Computed values

compound & symmetry & theory & volume of the conventional unit cell [Å³] & number of formula units Z \\
\hline
Y₂Cu₄AlGa₃ & Amm2, no. 38 & PET-OMAD-S (machine-learned potential) & 333.0 & 2 \\